## ordered Mg0.5Cd0.5PuO4 (space group Cmmm, no. 65)
r2SCAN results
nearest-neighbour bond length d(Pu–O): 1.90 Å
nearest-neighbour bond length d(Mg–O): 2.09 Å
nearest-neighbour bond length d(Cd–O): 2.16 Å

## Sr4Pd3Cu (space group Pmm2, no. 25)
r2SCAN results
CIE L*: 74
a*: 1
b*: 4
metric chroma C*ab: 5

## Li2CaPbCl6 (space group R3, no. 146)
PET-OMAD-S (machine-learned potential) results
formation energy from the elements: -1.82 eV atom⁻¹

## α-B, single vacancy (VB), Wyckoff position 18h (0.14, 0.86, 0.14), at the chemical potential limit most favourable to the defect
r²SCAN with HSE06 band edges results
defect formation energy ΔHD,q (q = +1, EF = EV): 3.25 eV
defect formation energy ΔHD,q (q = 0, EF = EV): 3.25 eV
defect formation energy ΔHD,q (q = -1, EF = EV): 3.87 eV
defect formation energy ΔHD,q (q = -2, EF = EV): 5.47 eV
defect formation energy ΔHD,q (q = -3, EF = EV): 7.67 eV

## MgZnSe2 (space group P-4m2)
HSE06 results
calculated Eg (direct): 2.95 eV

## HfRuPt2 (space group P4/mmm, no. 123)
r2SCAN results
elastic stiffness constant C11: 387 GPa
elastic stiffness constant C12: 198 GPa
elastic stiffness constant C13: 181 GPa
elastic stiffness constant C33: 412 GPa
elastic stiffness constant C44: 174 GPa
elastic stiffness constant C66: 182 GPa

## MnIrGe (space group P-62m, no. 189)
r²SCAN + spin-orbit coupling results
MAE per unit volume: -7.01 MJ/m³
magnetocrystalline anisotropy energy: -1.9 meV per magnetic atom

## ordered Cr2Ga0.5Al0.5 (space group Cmmm, no. 65)
r2SCAN results
average net Bader charge per Cr atom: 0.02 e
average net Bader charge per Ga atom: -0.60 e
average net Bader charge per Al atom: 0.50 e

## Ag2HgGeTe2S2 (space group Fmm2, no. 42), conduction electrons
r²SCAN + spin-orbit coupling results
remark: The undoped crystal's own electrons and holes change the coefficient by 10 μV/K or more up to 10¹⁸ per cm³ at 300 K, up to 10¹⁹ at 600 K and up to 10²⁰ at 900 K, and the second set's often at heavier doping and lower temperature too. Those values hang on the overlap, and on giving electrons and holes the same relaxation time. r2SCAN can close a real gap. HSE06 gives these bands a gap of 0.43 eV
Seebeck coefficient at 600 K and a carrier concentration of 1e+18 cm⁻³: -46 μV/K
Seebeck coefficient at 600 K and a carrier concentration of 1e+19 cm⁻³: -88 μV/K
Seebeck coefficient at 600 K and a carrier concentration of 1e+20 cm⁻³: -97 μV/K

## C12H34B12N4 (space group P-1)
r²SCAN+rVV10 results
formation energy from the elements: -0.15 eV atom⁻¹

## CsCrO3F (space group Cc, no. 9)
the Bethe-Salpeter equation for an X-ray absorption spectrum (on r²SCAN's bands) results
remark: at one of O's 3 sites
BSE absorption cross-section at the first O K-edge peak: 2.97 Mb

## Au2GeP2 (space group C2/m, no. 12)
r2SCAN results
electric field gradient Vzz at Ge: -3.11 ×10²¹ V/m²
unsigned quadrupole coupling constant (QCC) of Ge: 14.8 MHz
highest Ge NQR frequency: 2.46 MHz
electric field gradient Vzz at P: 4.85 ×10²¹ V/m²
EFG asymmetry parameter η at the P site: 0.64

## Sn3PtS7Te (space group R3m), +3% uniaxial strain along [0001]
PBEsol results
remark: doubtful
electron effective mass: 0.96 m_e

## KHg2InSe4 (space group I222, no. 23), +4.5% shear deformation between [100] and [010]
WC results
strain energy: 2.624 meV/atom
shear stress component: 0.621 GPa

## UO2Cl2·H2O (space group P21/m, no. 11)
r²SCAN+rVV10 results
calculated Eg (direct): 2.48 eV
calculated band gap with SOC: 2.02 eV

## Ta15Nb (space group Cmmm)
r²SCAN+SOC results
electronic density of states near the Fermi level (within about 0.4 eV): 1.323 states/eV per atom

## V2Ni3Ga (space group Cmmm, no. 65)
r2SCAN results
average net Bader charge per V atom: 0.97 e
average net Bader charge per Ni atom: -0.66 e
average net Bader charge per Ga atom: 0.04 e

## CoO(100) [Fm-3m] on a ScNiSb(100) [F-43m] substrate
r²SCAN+rVV10 with HSE06 band edges results
valence band discontinuity ΔEv (positive if higher in CoO): -1.51 eV
conduction band discontinuity ΔEc (positive if higher in CoO): 1.75 eV

## MnPd2Pb (space group Fm-3m, no. 225), -1.2% biaxial strain parallel to (001)
PBEsol results
electronic density of states near the Fermi level (within about 0.2 eV): 0.495 states/eV per atom
Fermi-surface average of vF: 6.090 10⁵ m/s
near-EF spin polarization: -9.61 %
maximum local spin moment: 4.026 Bohr magnetons
strain energy: 0.257 meV/atom
average of the two in-plane principal stresses (tension taken as positive): -0.111 GPa

## C22H24N4NiO8 (space group P-1, no. 2)
r²SCAN+rVV10 results
Curie-Weiss temperature θCW: -1.1 K

## amorphous SiCNH (atomic ratio Si:C:N:H = 28:61:5:6, mass density 2.060 g cm⁻³)
r²SCAN+rVV10 results
remark: a learned potential made the glass
harmonic specific heat at 500 K: 1.12 J g⁻¹ K⁻¹
harmonic specific heat at 600 K: 1.22 J g⁻¹ K⁻¹

## CaAu9Al2 (space group I41/amd, no. 141)
r2SCAN results
average net Bader charge per Ca atom: 1.54 e
average net Bader charge per Au atom: -0.60 e
average net Bader charge per Al atom: 1.91 e

## Pt2B(0001) [P63/mmc] covered by Mo3Si(100) [Pm-3n]
r²SCAN+rVV10 results
work of separation: 4.50 J m-2
shortest interatomic distance across the interface: 2.33 Å
contact potential difference Φ(Mo3Si) − Φ(Pt2B): -1.24 eV

## 4H-BaMnO3 (space group P63/mmc, no. 194), T/K = 300
r²SCAN+U results
phonon frequency below which 50% of the heat is carried for a grain size of 100 nm: 90 cm-1
phonon frequency below which 90% of the heat is carried for a grain size of 100 nm: 318 cm-1